Q: What does PBE+D3(BJ) give for ordered In₀.₅Al₀.₅Se (space group Cm, No. 8)?
A: The unit cell volume (24 atoms) is 572.8 Å³ and the volume per atom is 23.87 Å³.

Q: What does DFT-r2SCAN give for Tc₄CeP₂ (space group Cmmm, No. 65)?
A: The unit cell volume (14 atoms) is 222.3 Å³.

Q: What does DFT-r2SCAN give for Hf₃GeSi₄O₁₆ (space group P1, No. 1)?
A: The unit cell volume (Z = 1) is 411.2 Å³.

Q: What does PET-MAD-S 1.6 (machine-learned potential) give for Ga₂Al₂P₂AsSb (space group Cm, No. 8)?
A: The unit cell volume is 368.3 Å³, the number of formula units Z is 2 and the volume per atom is 23.02 Å³.

Q: What does optPBE-vdW give for B₄NP₂As (space group P3m1, No. 156)?
A: The unit cell volume is 88.28 Å³, the number of atoms in the cell is 8 and the volume per atom is 11.04 Å³.

Q: What does DFT-r2SCAN give for SnCaBaP₂ (space group Cmc2₁, No. 36)?
A: The unit cell volume is 571.0 Å³ and the number of formula units Z is 4.

Q: What does MACE-MPA-0 (machine-learned potential) give for Cd₆Zn₄SeSTe₈ (space group P1, No. 1)?
A: The unit cell volume is 639.6 Å³ and the number of formula units Z is 1.

Q: What does rev-vdW-DF2 give for ordered W₀.₄Mo₀.₆ (space group C2/m, No. 12)?
A: The unit cell volume is 157.4 Å³ and the number of atoms in the cell is 10.

Q: What does DFT (LDA) give for beta-GaS (space group P6₃/mmc, No. 194)?
A: The unit cell volume (Z = 4) is 165.2 Å³.

Q: What does r2SCAN+rVV10 give for HgRb₄Se₃ (space group Cc, No. 9)?
A: The unit cell volume (32 atoms) is 1180 Å³.

Task: estimate the TPSS result for InZnTiHf (space group P4mm, No. 99).
Answer: unit cell volume 72.19 Å³ and number of formula units Z 1

Task: estimate the DFT-PBE result for Si5GeSb8 (space group Cc).
Answer: unit cell volume (56 atoms) 1720 Å³

Task: estimate the r2SCAN+rVV10 result for Ac₂SbAs (space group R3̄m, No. 166).
Answer: unit cell volume (hexagonal axes) 429.7 Å³, number of formula units Z 3 and volume per atom 35.81 Å³

Task: estimate the DFT-r2SCAN result for Li2PbO2 (space group C2/c).
Answer: unit cell volume (Z = 4) 285.6 Å³

Q: What does GAM give for SnV₃N (space group Pm3̄m, No. 221)?
A: The unit cell volume (5 atoms) is 65.13 Å³ and the volume per atom is 13.03 Å³.

Q: What does SG4 give for InNi₈Ca₃ (space group R3m, No. 160)?
A: The unit cell volume (hexagonal axes, Z = 3) is 518.5 Å³.

Task: estimate the MACE-MPA-0 (a learned potential that was trained on PBE), at its own relaxed structure and not DFT's result for AlPd₂ (space group Pnma, No. 62).
Answer: unit cell volume 177.1 Å³, number of atoms in the cell 12 and volume per atom 14.76 Å³

Task: estimate the PET-OMAD-S (machine-learned potential) result for Nb₃Zr₃CN₅ (space group Cm, No. 8).
Answer: unit cell volume 268.3 Å³ and number of atoms in the cell 24

Task: estimate the DFT-r2SCAN result for Nb₂MgPb₃O₉ (space group P3̄m1, No. 164).
Answer: unit cell volume (Z = 1) 196.6 Å³

Task: estimate the PET-OMat-S (machine-learned potential) result for Y2Sc2AlN5 (space group R3m).
Answer: unit cell volume (hexagonal axes) 364.9 Å³ and number of formula units Z 3

Task: estimate the DFT (LDA) result for CuOsSc₂ (space group P4/mmm, No. 123).
Answer: unit cell volume (Z = 1) 63.85 Å³

Task: estimate the DFT-PBEsol result for Sc3Pd2Cu (space group P4/mmm).
Answer: unit cell volume 103.1 Å³ and number of formula units Z 1

Q: What does r2SCAN+rVV10 give for ErNa₃Cl₆ (space group Fddd, No. 70)?
A: The unit cell volume (Z = 8) is 2029 Å³.

Task: estimate the r2SCAN+U result for V₃Ca₂Sr₃O₁₃ (space group P2₁/m, No. 11).
Answer: unit cell volume 616.6 Å³, number of formula units Z 2 and volume per atom 14.68 Å³

Task: estimate the MACE-MPA-0 (machine-learned potential) result for Ir₉NbTaTi (space group P4mm, No. 99).
Answer: unit cell volume 179.8 Å³ and number of atoms in the cell 12

Task: estimate the PET-MAD-S 1.6 (machine-learned potential) result for CuAu-type In₀.₅Ga₀.₅As.
Answer: unit cell volume (4 atoms) 102.3 Å³

Q: What does DFT-r2SCAN give for Ir₂LiO₄ (space group P2/m, No. 10)?
A: The unit cell volume is 78.89 Å³, the number of formula units Z is 1 and the volume per atom is 11.27 Å³.

Task: estimate the DFT-PBE result for Ga₂Fe₁₅Ce₂ (space group R3̄m, No. 166).
Answer: unit cell volume (hexagonal axes, 57 atoms) 775.8 Å³

Task: estimate the DFT-r2SCAN result for MoAlP (space group Fdd2).
Answer: unit cell volume 328.8 Å³ and number of atoms in the cell 24

Q: What does DFT-r2SCAN give for Ga₂Bi₂Cs₂O₇ (space group P3̄m1, No. 164)?
A: The unit cell volume is 273.0 Å³ and the number of formula units Z is 1.

Task: estimate the DFT-r2SCAN result for GaCoGe₂ (space group Cmcm, No. 63).
Answer: unit cell volume (32 atoms) 586.2 Å³ and volume per atom 18.32 Å³

Task: estimate the DFT-r2SCAN result for Hf₂S (space group P6₃/mmc, No. 194).
Answer: unit cell volume (Z = 2) 116.2 Å³ and volume per atom 19.37 Å³